DFT results

r²SCAN predicts that V2BaTeO8 [P2_1/c, monoclinic] has a bulk modulus −V(∂P/∂V) of 38.1 GPa.

r²SCAN predicts that Co2S3 [R-3c] has a bulk modulus −V(∂P/∂V) of 144 GPa.

r²SCAN predicts that ZrSr6O8 [Fm-3m, cubic] has a bulk modulus −V(∂P/∂V) of 92.9 GPa.

r2SCAN+rVV10 predicts that Ba2Te3O8 [C2/c, monoclinic] has a bulk modulus −V(∂P/∂V) of 12.9 GPa.

r²SCAN predicts that MoMg2SrN4 [Pmn2_1, orthorhombic] has a bulk modulus −V(∂P/∂V) of 98.5 GPa.

r²SCAN predicts that Ir2Y3La2 [C2/m, monoclinic] has a bulk modulus −V(∂P/∂V) of 44.9 GPa.

r²SCAN predicts that AlCoCe3S7 [P6_3, hexagonal] has a bulk modulus −V(∂P/∂V) of 54.1 GPa.

r²SCAN predicts that lithium gallium nitride [Ia-3, cubic] has a bulk modulus −V(∂P/∂V) of 108 GPa.

r²SCAN predicts that Pr3Sb5O12 [I-43m, cubic] has a bulk modulus −V(∂P/∂V) of 61.8 GPa.

r²SCAN predicts that Pt5Pd4Co [P4/mmm, tetragonal] has a bulk modulus −V(∂P/∂V) of 222 GPa.

r²SCAN gives FeTi2 [I4/mmm, tetragonal] a bulk modulus −V(∂P/∂V) of 73.6 GPa.

r²SCAN gives Co14Cr3Pr2 [R-3m, rhombohedral] (remark: 4f moments left out) a bulk modulus −V(∂P/∂V) of 83.9 GPa.

r²SCAN predicts that Na8P8O24·6H2O [P-1, triclinic] has a bulk modulus −V(∂P/∂V) of 33.1 GPa.

r²SCAN gives Pt3RhSr2Ge4 [P-4m2, tetragonal] a bulk modulus −V(∂P/∂V) of 107 GPa.